Calculated properties

Within DFT (LDA), cubic Al4As3Bi in P-43m, cubic is found to have a unit cell volume of 194.6 Å³ and a number of formula units Z of 1. trigonal RhCo in P-3m1, trigonal was studied in DFT-PBEsol, where its unit cell volume (Z = 3) equals 73.05 Å³. rhombohedral ScSbO3 in R-3, rhombohedral was studied in DFT (r2SCAN), where its unit cell volume (hexagonal axes, Z = 6) equals 512.1 Å³. tetragonal SrCuZnGe2 in P4/nmm, tetragonal was studied in DFT (r2SCAN), where its unit cell volume (10 atoms) equals 194.0 Å³. monoclinic Ca2HfBiO6 in P2_1/c, monoclinic was studied in DFT-PBEsol, where its unit cell volume equals 269.0 Å³ and its number of formula units Z equals 2. Within DFT (r2SCAN), trigonal Mg3Pd4Hg2 in P-3m1, trigonal is found to have a unit cell volume (Z = 1) of 152.0 Å³. Within DFT (r2SCAN), monoclinic Mg2Cd2Zn2SO5 in C2, monoclinic is found to have a unit cell volume of 348.7 Å³ and a number of formula units Z of 2. orthorhombic Sb2Te3 in Pnma, orthorhombic was studied in PBE+D3(BJ), where its unit cell volume (Z = 4) equals 633.0 Å³. Within DFT (r2SCAN), rhombohedral ordered HgS0.5Te0.5 in R3m, rhombohedral is found to have a unit cell volume (hexagonal axes, 36 atoms) of 1106 Å³ and a volume per atom of 30.73 Å³. Within r2SCAN+rVV10, Tl3LaTe3 in R3c is found to have a unit cell volume (hexagonal axes, Z = 6) of 1478 Å³. trigonal BaFe4O7 in P312, trigonal was studied in r2SCAN+U, where its unit cell volume (12 atoms) equals 159.8 Å³. Within DFT (LDA), CoPd in P4/mmm is found to have a unit cell volume (2 atoms) of 24.63 Å³. Within DFT (r2SCAN), famatinite Ga0.75Al0.25As is found to have a unit cell volume (16 atoms) of 364.8 Å³ and a volume per atom of 22.80 Å³. cubic ZrAu2Ga in Fm-3m, cubic was studied in PET-OMat-S (machine-learned potential), where its unit cell volume (Z = 4) equals 297.3 Å³. Within DFT-PBEsol, tetragonal SrCaRu2Si2 in P4mm, tetragonal is found to have a unit cell volume of 125.8 Å³ and a number of formula units Z of 1. Sm3Mg2N5S2 in P4/nmm was studied in r2SCAN+rVV10, where its unit cell volume equals 406.3 Å³ and its number of formula units Z equals 2. Within MACE-MPA-0+D3(BJ) (machine-learned potential), BaTi2SnO6 in P4/mmm is found to have a unit cell volume (Z = 1) of 125.0 Å³. hexagonal Rh4PbBi in P-6m2, hexagonal was studied in DFT (r2SCAN), where its unit cell volume (6 atoms) equals 101.7 Å³. tetragonal SnSiGe2 in P-4m2, tetragonal was studied in WC, where its unit cell volume equals 197.9 Å³ and its number of formula units Z equals 2. cubic CaZnAgIn in F-43m, cubic was studied in r2SCAN+SOC, where its unit cell volume equals 333.5 Å³ and its number of formula units Z equals 4. Within DFT (r2SCAN), cubic Cr4Ru8BeSn3 in Pm-3m, cubic (remark: not the ground state) is found to have a unit cell volume (16 atoms) of 226.9 Å³. tetragonal MnBeSe2 in P-4m2, tetragonal was studied in hybrid DFT (HSE06), where its unit cell volume (4 atoms) equals 85.05 Å³. Within DFT (r2SCAN), AuInO2 in P63/mmc is found to have a unit cell volume (8 atoms) of 118.6 Å³. Within r2SCAN+U, monoclinic SrNiReO6 in C2, monoclinic is found to have a unit cell volume of 239.8 Å³ and a number of formula units Z of 2. Within r2SCAN+rVV10, monoclinic C13H10ClNO in P2_1, monoclinic is found to have a unit cell volume of 541.8 Å³, a number of formula units Z of 2 and a volume per atom of 10.42 Å³. Within DFT-PBEsol, Mn4Co2SiGe in P-4m2 is found to have a unit cell volume of 87.74 Å³ and a number of atoms in the cell of 8. C24H18NPS in P-1 was studied in MACE-MPA-0+D3(BJ) (machine-learned potential), where its unit cell volume (90 atoms) equals 960.6 Å³. rhombohedral ordered Na0.5Li2.5Sn2 in R3m, rhombohedral was studied in DFT (r2SCAN), where its unit cell volume (hexagonal axes) equals 668.1 Å³ and its number of atoms in the cell equals 30. Within DFT-PBEsol, tetragonal Hf2ZrTiO8 in P-42m, tetragonal is found to have a unit cell volume of 127.1 Å³ and a number of formula units Z of 1. monoclinic FePd4Co3Pt in Cm, monoclinic was studied in EAM (force field), where its unit cell volume (18 atoms) equals 239.0 Å³ and its volume per atom equals 13.28 Å³. monoclinic As2Se3 in P2_1/c, monoclinic was studied in r2SCAN+D3(BJ), where its unit cell volume equals 523.4 Å³ and its number of formula units Z equals 4. triclinic SrCuZnF7 in P-1, triclinic was studied in DFT (r2SCAN), where its unit cell volume (Z = 2) equals 241.2 Å³.